Simulation summary

Zn4AuIr2 in Cmmm was studied in DFT-r2SCAN, where its elastic constant C11 equals 256 GPa, its elastic constant C12 equals 133 GPa, its elastic constant C13 equals 131 GPa, its elastic constant C22 equals 288 GPa, its elastic constant C23 equals 84.9 GPa and its elastic constant C33 equals 267 GPa.

A N_O center in molybdenum trioxide in P63/m (Wyckoff site 6h, x = 0.5, y = 0.42, z = 0.25) was studied in r²SCAN with HSE06 band edges, where its free-to-bound emission linewidth at 300 K (hole capture in charge state -1) equals 0.57 eV.

NiZrGe in Pnma was studied in DFT-r2SCAN, where its V_zz at the Zr nucleus equals -3.85 ×10²¹ V/m², its asymmetry parameter of the electric field gradient at Zr equals 0.13, its unsigned quadrupole coupling constant (QCC) of Zr equals 16.4 MHz, its highest Zr NQR frequency equals 4.90 MHz, its V_zz at the Ni nucleus equals 1.96 ×10²¹ V/m² and its asymmetry parameter of the electric field gradient at Ni equals 0.95.

Ra2CoReO6 in Fm-3m was studied in r²SCAN+U, where its first-neighbor distance r(Re–O) equals 1.93 angstrom, its first-neighbor distance r(Co–O) equals 2.18 angstrom and its first-neighbor distance r(Ra–O) equals 2.91 angstrom.

Eu2H3Br in P-3m1 was studied in DFT-r2SCAN, where its average frequency weighted by the Eu partial VDOS equals 87 cm⁻¹, its average frequency weighted by the H partial VDOS equals 840 cm⁻¹ and its average frequency weighted by the Br partial VDOS equals 97 cm⁻¹.

Within DFT-HSE06, Nb2SbO6 in C2/c is found to have a calculated energy gap for one spin direction of 4.01 eV.

Within r²SCAN with HSE06 band edges, a F_S center in In2ZnAg2S5 in Cm (2a site at x = 0.71, y = 0, z = 0.47, growth conditions giving the lowest defect formation energy) is found to have a formation energy at the VBM for charge state +1 of 0.34 eV and a formation energy at the VBM for charge state -1 of 2.31 eV.

OsBaF6 in R-3 was studied in DFT-r2SCAN, where its average atomic basin volume of barium from Bader analysis equals 23.0 Å^3, its average atomic basin volume of osmium from Bader analysis equals 11.7 Å^3 and its average atomic basin volume of fluorine from Bader analysis equals 13.4 Å^3.

Cr5Ti in C2/m was studied in DFT-r2SCAN, where its minimum optical phonon frequency ω_min at the Γ point (imaginary modes negative) equals 211.4 cm⁻¹.

CrSc2F8 in C2/m was studied in r²SCAN+SOC, where its orbital magnetic moment of chromium with spins along the b axis equals -0.034 μB and its Cr orbital magnetic moment (spin quantization axis along [0.48 0 1]) equals -0.025 μB.

Within DFT-r2SCAN, HfAl4C4 in P-3m1 is found to have a Drude plasma frequency in the a direction of 2.1 eV and a Drude plasma energy ħω_p in the c direction of 0.28 eV.

PNO2F6 in C2/m was studied in SevenNet-0+D3(BJ) (machine-learned potential), where its heat of formation equals -1.82 eV/atom.